Calculated properties

We ran HSE on Ag$_3$Ga$_2$AlSeS$_5$ (space group P1, no. 1) and found that its cell volume is 530.5 Å³ and its number of formula units Z is 2. We ran MACE-MPA-0+D3(BJ) (machine-learned potential) on Li2TaNbO6 (space group Pmm2) and found that its cell volume (10 atoms) is 127.1 Å³ and its volume per atom is 12.71 Å³.